When ilmenite MgTiO$_{3}$ is calculated with r²SCAN+U (on a learned potential's structures, which DFT didn't relax again where its forces were small, with any size correction from that potential's own relaxations), the interstitial Cu migration barrier along the lowest-energy path is 1.653 eV.